DFT results

SevenNet-l3i5 (machine-learned potential) gives orthorhombic CoW5 in Cmmm, no. 65 a unit cell volume of 186.1 Å³, a number of formula units Z of 2 and a volume per atom of 15.51 Å³.

DFT (r2SCAN) gives orthorhombic N3Nb2 in Fddd, no. 70 a volume of the conventional unit cell (Z = 16) of 971.2 Å³.

DFT (PBEsol) gives monoclinic N2TiZr in C2/m, no. 12 a unit cell volume of 84.43 Å³ and a number of formula units Z of 2.

DFT (r2SCAN) gives monoclinic CrS4V2 in C2/m, no. 12 a volume of the conventional unit cell (Z = 2) of 229.5 Å³.